Calculated properties

Compound & Space group & Theory & Result \\
\hline
Hf2N2O & C2/m & PBEsol0 & conventional cell volume 264.5 Å³; number of formula units Z 4 \\
Zr2C & P-3m1 & DFT-HSE06 & conventional cell volume (Z = 1) 51.89 Å³; volume per atom 17.30 Å³ \\
ScCr3As3 & P3m1 & r²SCAN+rVV10 & conventional cell volume (77 atoms) 1314 Å³; volume per atom 17.07 Å³ \\
Cu2PtIn & I4/mmm & SG4 & conventional cell volume 115.5 Å³; number of atoms in the cell 8 \\